Within DFT (r2SCAN), rhombohedral Pd$_{2}$CuAg intermetallic (R3m) is found to have a CIE 1976 lightness of 82, a redness (a*) of 0.00, a b* (CIELAB color) of 3 and a chroma in the CIE L*a*b* colour space of 3.

Within DFT (r2SCAN), a neutral Zn vacancy in Sc2Mg2Cu2AuZn (P-4m2) (Zn-rich) is found to have a formation energy of the unrelaxed defect of 1.29 eV and a change in net magnetic moment of 0.0 Bohr magnetons.

Within DFT (r2SCAN), monoclinic Ba$_{2}$CuAu$_{6}$In intermetallic (C2/m) is found to have a (ρλ)_max (worst transport axis) of 45.3 ×10⁻¹⁶ Ω m².

Within r²SCAN with HSE06 band edges, the TaRu/GaSb(100) contact (remark: this method failed its lab check) is found to have a φ$_{Bn}$ of 0.25 eV and a φ$_{Bp}$ of 0.28 eV.

Within r²SCAN+rVV10, orthorhombic niobium oxide trifluoride (Aem2) (T/K = 300) is found to have a median group velocity of heat-carrying phonons along the direction of lowest thermal conductivity of 1.5 km s⁻¹ and a median phonon lifetime (heat-carrying modes, minimum-κ direction) of 2.7 ps.

VTc(110) on Zn$_{2}$SnO$_{4}$(010) [spinel (110)] was studied in r²SCAN+rVV10 (remark: this method failed a lab check: work of separation), where its W$_{sep}$ equals 3.64 J/m².

rhombohedral Sc$_{4}$Ru$_{2}$PtSn intermetallic (R$\bar{3}$m) was studied in DFT (r2SCAN), where its bulk modulus B equals 134 GPa.

tetragonal barium calcium silicide BaCaSi$_{4}$ (I$\bar{4}$m2) was studied in DFT (r2SCAN), where its net magnetization equals 0.0 μB per atom.

Within DFT (r2SCAN), dilute-limit Ga incorporation in orthorhombic nickel palladium telluride NiPd$_{2}$Te$_{2}$ (Ibam) (remark: it replaces Te) is found to have a dissolution enthalpy under solute-saturated conditions of 0.68 eV and a volume difference relative to the pure host of -7.7 Å³ per solute atom.

amorphous As26Ge26Ga17Se31 was studied in DFT (r2SCAN) (remark: a learned potential made the glass), where its static dielectric constant equals 19.373.

RbSc2F7 (Cmmm) was studied in MS0, where its computed electronic band gap equals 6.6 eV.

Ti6VIr5 (Cmmm) was studied in DFT (r2SCAN), where its real dielectric function ε$_{1}$(633 nm) equals -2.6 and its ε$_{2}$ at 633 nm equals 32.

Within DFT (r2SCAN), YCuGa2 (R-3m) is found to have an ε″ (interband, 3 eV) of 12 and an ε″ (interband, 5 eV) of 8.3.

Within r²SCAN+rVV10, Cs2TaCl4F2 (C2/m) is found to have a n(Cs 5p) per atom summed over filled states of 6.0, an occupied Cs 5p band center relative to the valence band maximum of -8.81 eV, a n(Ta 5d) per atom summed over filled states of 2.8, an occupied Ta 5d band center relative to the valence band maximum of -4.71 eV, a n(Cl 3p) per atom summed over filled states of 5.5 and an occupied Cl 3p band center relative to the valence band maximum of -4.24 eV.

Within DFT (r2SCAN), orthorhombic Sc$_{3}$RuGa$_{2}$AlGe$_{2}$ (Amm2) is found to have a σ$_{abs}$/V for a small spherical nanoparticle in water at λ = 400–700 nm of 8.8 μm²/μm³ and a σ$_{abs}$/V for a small spherical nanoparticle in water at λ = 700–1350 nm of 3.7 μm²/μm³.

TiAl$_{3}$(112) on 4H SiC(11$\bar{2}$0) was studied in r²SCAN+rVV10, where its shortest interatomic distance across the interface equals 2.06 Å and its interface dipole equals -0.823 eV.

Within r²SCAN+rVV10, monoclinic CuGa$_{2}$Se$_{3}$Br (Cm) is found to have an occupied Se 4p band center relative to the valence band maximum of -3.76 eV, a n(Br 4p) per atom summed over filled states of 5.3 and an occupied Br 4p band center relative to the valence band maximum of -3.92 eV.

Within DFT (r2SCAN), the (101) facet of tetragonal dipotassium pentafluoroaluminate (P4/mmm) (terminated by 2 F, with KAl beneath and, on the other side, KF-terminated, with 2 F beneath) is found to have a mean surface excess energy per unit area of 0.42 J/m², a height of occupied surface states above the valence-band maximum (VBM) of 0.41 eV and a mean direction-averaged surface stress (tensile positive) of 0.2 N/m.

cubic HfNi$_{4}$Ag intermetallic (F$\bar{4}$3m) was studied in DFT (r2SCAN), where its V/N equals 13 Å³ per atom.

Within DFT (r2SCAN), tetragonal CaMg$_{4}$Au$_{5}$ intermetallic (P4/mmm) is found to have a free-carrier plasma energy without interband screening of 7.43 eV, a smallest principal Drude plasma energy ħω_p of 5.86 eV, a lowest volume plasmon energy E$_{p}$ of 8.58 eV, a negative of the ratio of the real to the imaginary part of the permittivity at 633 nm of 1.3, a percentage of solar radiation absorbed by an opaque slab of 18 % and a daylight transmittance of a 10 nm film of 26 %.

Within PET-OMat-S (machine-learned potential), monoclinic Fe$_{4}$Pt$_{3}$Co intermetallic (C2/m) (remark: without LO-TO splitting) is found to have a highest-frequency Γ mode without LO–TO splitting of 233 1/cm.

Within r²SCAN+rVV10, rhombohedral potassium dysprosium sulfide KDyS$_{2}$ (R$\bar{3}$m) is found to have a modulus of elasticity in shear of 32.9 GPa, a tensile modulus of 81.0 GPa, a ν of 0.23, a crystal density of 4.35 g/cc, an inverse volume compressibility of 50.1 GPa and a universal anisotropy index A^U of 0.54.

tetragonal Sr$_{5}$AgZn$_{4}$ intermetallic (P4/mmm) was studied in PET-OMAD-S (machine-learned potential), where its frequency of the lowest Γ-point optical mode (negative values denote imaginary frequencies) equals 36.98 1/cm.

An O-site vacancy (V$_{\mathrm{O}}$) in akimotoite (magnesium metasilicate) was studied in r²SCAN with HSE06 band edges, where its charge-state transition level (2+/+) referenced to the VBM equals 3.88 eV, its charge-state transition level (2+/+) under the CBM equals 4.25 eV, its charge-state transition level (+/0) referenced to the VBM equals 4.21 eV, its charge-state transition level (+/0) under the CBM equals 3.92 eV, its charge-state transition level (0/-) referenced to the VBM equals 7.57 eV and its charge-state transition level (0/-) under the CBM equals 0.57 eV.